Simulation summary

In4GaPb5 [P4/m]
functional: r²SCAN
volume of the unit cell (10 atoms): 281.6 Å³
volume per atom: 28.16 Å³

MnFe$_7$ [Fm$\bar{3}$m]
functional: HSE
unit-cell volume: 422.6 Å³
number of atoms in the cell: 32